Computed values

PBE predicts that Ni3Sc2S2 [R-3m] has a volume of the unit cell (hexagonal axes, 21 atoms) of 320.1 Å³ and a volume per atom of 15.24 Å³.

r2SCAN predicts that MgAgSb [I-4c2] has a cell volume (48 atoms) of 1076 Å³ and a volume per atom of 22.41 Å³.

LDA predicts that cubic NiSnSb [F-43m] has a unit-cell volume (Z = 4) of 240.5 Å³ and a volume per atom of 20.05 Å³.

PET-OMat-S (machine-learned potential) predicts that tetragonal SnCu5Sb [P4/mmm] has a unit cell volume (7 atoms) of 112.9 Å³.

PBEsol predicts that monoclinic Ga3PAs2 [Cc] has a unit cell volume (24 atoms) of 522.2 Å³.

LDA predicts that zinc-blende ZnSe [F-43m] has a conventional cell volume of 171.5 Å³ and a number of formula units Z of 4.

r2SCAN+rVV10 gives trigonal Rb9Cs8O4 [P-3] a unit cell volume of 1235 Å³ and a number of formula units Z of 1.

LDA predicts that trigonal PbCdTeO6 [P312] has a conventional cell volume of 115.4 Å³, a number of formula units Z of 1 and a volume per atom of 12.82 Å³.

MACE-MPA-0 (machine-learned potential) predicts that orthorhombic Co3Ir [Pmm2] has a cell volume (4 atoms) of 47.84 Å³.

r2SCAN gives rhombohedral Mo3PaCs2O12 [R-3m] a unit-cell volume (hexagonal axes, 54 atoms) of 884.5 Å³ and a volume per atom of 16.38 Å³.

MACE-MPA-0+D3(BJ) (machine-learned potential) predicts that rhombohedral Zr3Si3N8 [R3] has a cell volume V (hexagonal axes) of 485.7 Å³ and a number of atoms in the cell of 42.

PET-MAD-S 1.6 (machine-learned potential) gives In2GaAs2Sb [P3m1] a unit cell volume of 171.4 Å³ and a number of atoms in the cell of 6.

vdW-DF3-opt2 gives tetragonal Pt5YTe [P4/mmm] a cell volume V (7 atoms) of 129.7 Å³.

SevenNet-l3i5+D3(BJ) (machine-learned potential) predicts that cubic ordered Si0.5Ge0.5O2 [F-43m] has a cell volume of 456.5 Å³ and a number of atoms in the cell of 24.

PET-MAD-S 1.6 (machine-learned potential) gives La2ScRhZn2 [I4/mmm] a unit cell volume of 540.8 Å³ and a number of formula units Z of 4.

CHGNet 0.3.0 (machine-learned potential) gives hexagonal SnO2 (tin dioxide) [P6222] (remark: doubtful: it relaxed to a cell whose proportions differ from the given one's by over 8%) a volume of the conventional unit cell (Z = 3) of 207.0 Å³.